KNdS4Si in P21, No. 4 (600 K) was studied in r²SCAN+rVV10, where its cubic-to-harmonic force ratio in percent at classical thermal displacements equals 25, its percent 4-phonon contribution to τ⁻¹ of heat-carrying phonons equals 15 and its tunnelling contribution as a percentage of thermal conductivity equals 29.

Within r²SCAN+rVV10, As5Ba8Br in I-4, No. 82 is found to have an effective hole mass parallel to the ab plane of 1.4 m₀ and an effective mass of holes in the c direction of 0.71 m₀.

La2MgO6Si in R-3, No. 148 was studied in r2SCAN (remark: without LO-TO splitting), where its highest optical phonon frequency at Γ equals 772 1/cm.

Within PBEsol, PtPdGeSi in Pm is found to have an electronic density of states near the Fermi level (within about 0.2 eV) of 0.254 states/eV per atom.

ScAlO3 (scandium aluminate) in R-3, No. 148 was studied in r2SCAN, where its rigidity modulus equals 106 GPa, its Young's modulus equals 274 GPa, its ν equals 0.29, its density ρ equals 3.97 g/cm³, its incompressibility K equals 216 GPa and its universal elastic anisotropy index equals 0.59. As measured, ScAlO3 (GdFeO3-type perovskite, Pnma) has a bulk modulus of 218 GPa (isothermal, from high-pressure compression). As measured, ScAlO3 (perovskite, Pnma) has a shear modulus of 140 GPa (isotropic aggregate value) and a density of 4.28 g/cm³.

Conduction-band electrons in YScO3 (yttrium scandate) in P63/mmc, No. 194 was studied in HSE06 + spin-orbit coupling, where its highest power factor normalised by the relaxation time at room temperature equals 20 ×10¹⁰ W/(m K² s), its highest power factor normalised by the relaxation time at 600 K equals 38 ×10¹⁰ W/(m K² s) and its highest power factor normalised by the relaxation time at 900 K equals 57 ×10¹⁰ W/(m K² s).

Pnna BiNbO4(010)/Fd-3m MgAl2O4(111) was studied in r²SCAN+rVV10, where its separation work equals 2.72 J m-2, its shortest interatomic distance across the interface equals 1.69 Å and its interfacial dipole shift equals 1.39 eV.

Within r²SCAN+rVV10, Ga–As–Sb–Se glass (14 at.% Ga, 24 at.% As, 14 at.% Sb and 48 at.% Se) (remark: a learned potential made the glass; its conductivities tend to be high) is found to have a κ_min (Cahill-Pohl, 300 K) of 0.31 W/m·K, a glass-limit thermal conductivity from Cahill's formula for T ≫ ΘD of 0.32 W/m·K, a longitudinal elastic wave speed of 2.55 km/s and a transverse sound velocity of 1.39 km/s.

BiFMgO2 in P4mm, No. 99 was studied in r2SCAN, where its electric field gradient Vzz at Bi equals -32.4 ×10²¹ V/m², its Bi quadrupolar asymmetry parameter ηQ equals 0.00, its absolute value of the nuclear quadrupole coupling constant of bismuth equals 331 MHz, its highest-frequency Bi NQR line equals 55.1 MHz, its electric field gradient Vzz at Mg equals 0.95 ×10²¹ V/m² and its Mg quadrupolar asymmetry parameter ηQ equals 0.00.

Within r²SCAN + spin-orbit coupling, electrons in La3ScO6 in R-3 is found to have a Seebeck coefficient at room temperature and a carrier concentration of 1e+18 cm⁻³ of -467 μV K⁻¹, a Seebeck coefficient at room temperature and a carrier concentration of 1e+19 cm⁻³ of -275 μV K⁻¹, a Seebeck coefficient at room temperature and a carrier concentration of 1e+20 cm⁻³ of -133 μV K⁻¹ and a Seebeck coefficient at room temperature and a carrier concentration of 1e+21 cm⁻³ of -109 μV K⁻¹.

Within r²SCAN+rVV10, HfS3 in P21/m (at 600 K) is found to have a lattice contribution to the thermal conductivity parallel to a of 5.1 W/m·K, a lattice thermal conductivity along the b axis of 11 W/m·K and a lattice thermal conductivity along [001] of 0.85 W/m·K.

SrCaO2 in P4/mmm was studied in r2SCAN, where its elastic constant C11 equals 192 GPa, its elastic constant C12 equals 64.2 GPa, its elastic constant C13 equals 53.4 GPa, its elastic constant C33 equals 204 GPa, its elastic constant C44 equals 64.7 GPa and its elastic constant C66 equals 74.3 GPa.

Within mBEEF, Li6AsSb in P-6m2 (remark: doubtful: it includes the strain energy of another functional's geometry) is found to have a formation enthalpy of -0.76 eV atom⁻¹.

Within r2SCAN, CrLa2NpS6 in P21/c, No. 14 is found to have an electric field gradient Vzz at La of -9.34 ×10²¹ V/m², a La quadrupolar asymmetry parameter ηQ of 0.29, an absolute value of the nuclear quadrupole coupling constant of lanthanum of 46.5 MHz, a highest-frequency La NQR line of 9.89 MHz, an electric field gradient Vzz at Cr of 1.61 ×10²¹ V/m² and a Cr quadrupolar asymmetry parameter ηQ of 0.40.

Within r²SCAN+rVV10, K6OS6Si2 in P21/c, No. 14 is found to have an average Bader volume of K of 21.8 Å³, an average Bader volume of Si of 4.8 Å³, an average Bader volume of O of 16.3 Å³ and an average Bader volume of S of 37.9 Å³.

BaIn2 in Imma (+1.5% biaxial strain in the (001) plane) was studied in r2SCAN, where its electronic density of states near the Fermi level (within about 0.2 eV) equals 0.190 states/eV per atom, its strain energy equals 2.821 meV atom⁻¹ and its average in-plane normal stress (+ tensile, − compressive) equals 0.894 GPa.

P6/mmm BaAg5(10-10) on Fm-3m YSb(100) was studied in r²SCAN+rVV10, where its separation work equals 1.09 J m-2, its shortest interatomic distance across the interface equals 2.64 Å and its contact potential equals 0.0573 eV.

AlAu2InSr in I-4m2, No. 119 was studied in r2SCAN, where its Al 3p electron count per atom (filled states) equals 2.4 and its barycentre of the filled part of the Al 3p band referenced to the Fermi energy equals -3.15 eV.

Within r²SCAN with HSE06 band edges, a N_{O} center in delafossite CuLaO2 in R-3m, No. 166 is found to have a ZPL energy for electron capture by the 0 charge state of 2.16 eV.

Within r²SCAN+rVV10, PtSSe in C2/m, No. 12 (600 K) is found to have a median group velocity of heat-carrying phonons along the direction of highest thermal conductivity of 2.2 km/s and a median lifetime of the phonons responsible for heat conduction along the easiest heat-flow direction of 27 ps.

Within r2SCAN, LaPd2Y2 in P4/mbm, No. 127 is found to have a ⟨q_Bader⟩(La) of 0.65 e, a ⟨q_Bader⟩(Y) of 1.52 e and a ⟨q_Bader⟩(Pd) of -1.84 e.

Within r²SCAN+rVV10, P212121 BaSiO3(001) on F-43m AlP(100) is found to have a separation work of 1.34 J m-2, a shortest interatomic distance across the interface of 1.77 Å and an interfacial dipole shift of -2.92 eV.

Within a photodiode's simulation (drift-diffusion, with HSE06's gap and AMSET on r²SCAN's bands), BaFS in C2/m, No. 12 is found to have a η × f_3dB of 0.00 GHz and a QE at 355 nm of 0.00 %.

C2FeO6Tl2 in C2/m, No. 12 was studied in r²SCAN+U+rVV10, where its valence-band separation Ev1 − Ev2 within the VBM spin channel equals 1.43 eV.